DFT results

When GeN (Pnnm) is calculated with r²SCAN+D3(BJ), the unit cell volume (8 atoms) is 115.8 Å³ and the volume per atom is 14.47 Å³. We ran r²SCAN on Cu3GaN (Pm-3m) and found that its unit cell volume is 61.07 Å³ and its number of atoms in the cell is 5. We ran GGA-PBEsol on Li$_{2}$AlF$_{5}$ (Immm) and found that its unit cell volume is 177.8 Å³ and its number of formula units Z is 2. We ran r²SCAN on Ru6AlSi5 (Immm) and found that its unit-cell volume (24 atoms) is 298.3 Å³. When ZnBeSe2 (Pna21) is calculated with r²SCAN, the cell volume V (Z = 4) is 316.5 Å³ and the volume per atom is 19.78 Å³. When C$_{2}$H$_{12}$Cl$_{2}$N$_{8}$O$_{10}$Sr (P-1) is calculated with r²SCAN+rVV10, the cell volume is 713.3 Å³ and the number of formula units Z is 2. We ran SevenNet-0 (machine-learned potential) on InAl$_{2}$AsSb$_{2}$ (P3m1) and found that its unit cell volume (6 atoms) is 178.8 Å³. When VCoNi$_{2}$Si$_{5}$ (Imm2) is calculated with PET-OMat-S (machine-learned potential), the unit cell volume (18 atoms) is 238.5 Å³ and the volume per atom is 13.25 Å³.